Calculated properties

D024 ZrPd3 [P63/mmc], (20-21) surface by r²SCAN+rVV10 → surface energy γ 2.31 J/m2
Mg2SnGeP4 [I-4], at 600 K by r²SCAN → force from third-order IFCs as % of that from second-order IFCs at classical thermal displacements 24, four-phonon scattering as a percentage of all scattering of heat-carrying phonons 13, percent of lattice heat conduction due to interband phonon tunneling 2
AgBiMo4O14 [I4] by r²SCAN (remark: has imaginary modes) → high-frequency relative permittivity 3.93, ε_ion 14.5, refractive index 1.98, optical anisotropy Δn 0.113, sub-gap reflectivity R 0.108, clamped-ion polarisability 38.9 Å³ per formula unit
TiAuB [#63] by r²SCAN → average interband dielectric loss factor ε″ over the 800–2500 nm band 24
Cu3PSe3S [#8], electron transport by r²SCAN with spin–orbit coupling (remark: The undoped crystal's own electrons and holes change the coefficient by 10 μV/K or more up to 10¹⁸ per cm³ at 600 K and up to 10¹⁹ at 900 K, and the second set's often at heavier doping and lower temperature too. Those values hang on the gap, and on giving electrons and holes the same relaxation time. r2SCAN usually makes a gap too narrow. HSE06 gives these bands a gap of 1.10 eV) → S at carrier concentration 1e+18 cm⁻³ and T = 900 K -41 uV/K, S at carrier concentration 1e+19 cm⁻³ and T = 900 K -177 uV/K, S at carrier concentration 1e+20 cm⁻³ and T = 900 K -229 uV/K, S at carrier concentration 1e+21 cm⁻³ and T = 900 K -110 uV/K
amorphous Sb58Te42 by r²SCAN with HSE06's shift (remark: a learned potential made the glass; this method failed a lab check: Tauc gap, between like materials) → computed E_Tauc 0.410 eV
CoAl2SO8 [Cmmm], +1.6% biaxial strain in the (001) plane by LDA → computed bandgap 0.00 eV
ZrTi3Pd12 [#123] by r²SCAN → Zr 4d partial density of states at the Fermi level per eV per Zr atom 0.21, Ti 3d partial density of states at the Fermi level per eV per Ti atom 1.14, Pd 4d partial density of states at the Fermi level per eV per Pd atom 0.061